Computed values

r2SCAN gives Sr3Pd2Al9 (Immm) a hyperbolic window width of 0.00 eV and an interband ε_2 averaged over 800–2500 nm of 39.
r2SCAN predicts that Ta6Zn7 (R-3m) has a total magnetic moment per atom of 0.00 μB/atom.